Calculated properties

Crystal	Space group	Case	Method	Result
Ag1 Cu1 In2 S4	#121	at 300 K	DFT-r2SCAN	cubic forces at classical thermal displacements percent of harmonic 24; four phonon percent of heat carrying phonons scattering 31; tunnelling percent of conductivity 4
Cd2Ti4SiC	P2/m	1 + 1 superlattice	DFT-r2SCAN	density 5.537 g/cm³; mean distance to the nearest neighbour 2.378 Å; lattice constant a 5.984 Å; lattice constant b 3.170 Å; lattice constant c 7.367 Å; β of the conventional cell 101.7 °